BaSrZnO3 (space group Imm2) by PBEsol → volume of the conventional unit cell (12 atoms) 194.4 Å³, volume per atom 16.20 Å³
In2AlF5 (space group I4mm) by r2SCAN+rVV10 → cell volume V (Z = 2) 298.2 Å³
hcp Au (space group P63/mmc) by LDA → cell volume V (2 atoms) 33.82 Å³
PrPt3In2 (space group Pnma) by r2SCAN → unit cell volume (24 atoms) 479.8 Å³
BiMoO4 (space group Pnna) by vdW-DF3-opt2 → volume of the conventional unit cell 323.3 Å³, number of atoms in the cell 24, volume per atom 13.47 Å³
CaCl2-type ruthenium(IV) oxide by MACE-MPA-0 (machine-learned potential) → unit-cell volume (Z = 2) 65.84 Å³
L12 YPd3 (space group Pm-3m) by r2SCAN+rVV10 → unit cell volume 68.15 Å³, number of formula units Z 1
SrCaIr2O6 (space group C2/m) by SevenNet-0 (machine-learned potential) → unit cell volume 485.9 Å³, number of formula units Z 4
Pb3Cd2S5 (space group C2/m) by LDA → cell volume V 455.2 Å³, number of formula units Z 2, volume per atom 22.76 Å³
Zn2Ga3AlIn2 (space group Immm) by OFR2 → volume of the unit cell 295.7 Å³, number of formula units Z 2, volume per atom 18.48 Å³
LaScSe3 (space group Pnma) by r2SCAN+rVV10 → conventional cell volume (20 atoms) 486.4 Å³
Pb2ZrNbO6 (space group P4/mmm) by LDA → cell volume V (10 atoms) 134.2 Å³
Pr5As2O10Cl (space group C2/m) by r2SCAN → unit cell volume 591.1 Å³, number of formula units Z 2
TaZrCN (space group R3m) by PET-OMat-S (machine-learned potential) → unit cell volume (hexagonal axes) 141.0 Å³, number of atoms in the cell 12
Mn2Fe3Al3 (space group Immm) by r2SCAN → unit cell volume (16 atoms) 210.2 Å³
NaLiSrBr4 (space group Cm) by PET-OMAD-S (machine-learned potential) → volume of the unit cell 428.7 Å³, number of atoms in the cell 14
ordered In0.4Ga0.4Al0.2Sb (space group R3m) by PBEsol → cell volume V (hexagonal axes) 932.6 Å³, number of atoms in the cell 30, volume per atom 31.09 Å³
NiAs-type scandium monotelluride by PET-OMAD-S (machine-learned potential) → unit-cell volume 98.16 Å³, number of atoms in the cell 4
ordered In0.125Ga0.875As (space group F-43m) by r2SCAN → volume of the conventional unit cell (64 atoms) 1500 Å³
IrRh2Ga3 (space group P4/mmm) by rSCAN → cell volume V 82.08 Å³, number of atoms in the cell 6
DyRh5Si3 (space group P6_3/m) by r2SCAN → unit-cell volume 801.4 Å³, number of atoms in the cell 54
BeCd3Te3S (space group R3m) by PET-OMAD-S (machine-learned potential) → conventional cell volume (hexagonal axes, 24 atoms) 679.2 Å³
SnGe2S2O4 (space group P1) by PBE+U → cell volume (Z = 1) 165.0 Å³
C14H18Br2At2N2 (space group P-1) by HSE06 → cell volume 581.0 Å³, number of atoms in the cell 38, volume per atom 15.29 Å³